Simulation summary

[MACE-MPA-0 (machine-learned potential)] Mg3Zr2O7 (I4/mmm): cell volume = 327.5 Å³, number of formula units Z = 2
[DFT (r2SCAN)] YNi4PdP3 (Cmcm): unit cell volume = 493.2 Å³, number of atoms in the cell = 36, volume per atom = 13.70 Å³
[r2SCAN+rVV10] BeGeN2 (I-42d, No. 122): cell volume V = 146.6 Å³, number of atoms in the cell = 16, volume per atom = 9.160 Å³
[r2SCAN+rVV10] Nb3SiTe6 (Pc, No. 7): volume of the unit cell (20 atoms) = 526.2 Å³, volume per atom = 26.31 Å³
[MACE-MPA-0 (machine-learned potential)] CrCoPt6 (P4mm, No. 99): unit cell volume = 118.9 Å³, number of atoms in the cell = 8
[DFT (r2SCAN)] TiAl3-type TaNi3: volume of the unit cell = 96.08 Å³, number of formula units Z = 2, volume per atom = 12.01 Å³
[r2SCAN+U] potassium tetrafluoroferrate(III) (KFeF4) (Cmcm, No. 63): volume of the unit cell (24 atoms) = 366.5 Å³, volume per atom = 15.27 Å³
[DFT (r2SCAN)] AgMg4(AsO4)3 (I-42d, No. 122): cell volume V (80 atoms) = 903.2 Å³
[DFT (PBEsol)] V4Mn (I4/m, No. 87): conventional cell volume = 122.9 Å³, number of atoms in the cell = 10
[MACE-MPA-0 (machine-learned potential)] Nb4CuAl (I422, No. 97): unit cell volume (Z = 2) = 203.9 Å³
[hybrid DFT (HSE06)] CsSn2(AsO4)3 (R-3c, No. 167): cell volume (hexagonal axes, Z = 6) = 1675 Å³
[SG4] Nb2Ru (Fmmm, No. 69): unit cell volume = 194.0 Å³, number of formula units Z = 4
[PET-OMat-S (machine-learned potential)] Li3ReH6 (Fm-3m, No. 225): conventional cell volume (Z = 4) = 364.3 Å³, volume per atom = 9.107 Å³
[DFT (PBEsol)] La2FeScSe6 (Fm-3m, No. 225): unit cell volume (40 atoms) = 911.8 Å³
[DFT (r2SCAN)] Ti2ZnSb3 (P42/nmc, No. 137): unit cell volume = 243.2 Å³, number of formula units Z = 2, volume per atom = 20.27 Å³
[DFT (r2SCAN)] NaAgSiF6 (Pnma, No. 62): unit cell volume = 445.7 Å³, number of formula units Z = 4